Computed values

Within r²SCAN+U, Na₂CaFe₂O₅ (space group C2) is found to have a density ρ of 4.15 g/cc.
Within r2SCAN meta-GGA, Ba₅PdZn₄ (space group P1̄) is found to have a density ρ of 5.09 g/cc, an atomisation energy per atom of 2.28 eV/atom and a N(EF) of 0.801 per eV per atom.
Within DFT (PBE), VMoN₂ (space group P6₃/mmc) is found to have a density ρ of 7.79 g/cc, a ΔE vs. competing phases of -5 meV per atom, an atomisation energy per atom of 6.35 eV/atom and a N(EF) of 0.32 per eV per atom.
MoSeI (space group F4̄3m) was studied in r2SCAN meta-GGA, where its density ρ equals 6.70 g/cc, its ΔE vs. competing phases equals 19 meV per atom and its atomisation energy per atom equals 3.73 eV/atom.
P₂O₂Se (space group I4/mmm) was studied in DFT (PBEsol), where its density ρ equals 4.703 g/cc, its nearest-neighbor distance averaged over all atoms equals 2.178 Å, its lattice parameter along the a axis equals 3.412 Å, its c equals 10.49 Å and its mean distance d_avg of the 22 nearest atoms from the Se site equals 3.139 Å.
Within r²SCAN+rVV10, CsHgSbTe₃ (space group P2₁/m) is found to have a density ρ of 6.13 g/cc, a ΔE vs. competing phases of 9 meV per atom and an atomisation energy per atom of 2.47 eV/atom.
HfZr₂Se₄S₂ (space group P3m1) was studied in r²SCAN+rVV10, where its density ρ equals 5.57 g/cc, its ΔE vs. competing phases equals 10 meV per atom and its atomisation energy per atom equals 5.60 eV/atom.
Within r2SCAN meta-GGA, rutile SnO2 (space group P42/mnm) is found to have a density ρ of 6.90 g/cc and an atomisation energy per atom of 4.85 eV/atom. When it is measured, the density is 7 g/cm³ (tetragonal) and the cohesive energy is 4.77 eV per atom (rutile).